Computed values

## LaBiGa2O6 (space group I-42m)
DFT (PBEsol) results
cell volume: 231.1 Å³
number of atoms in the cell: 20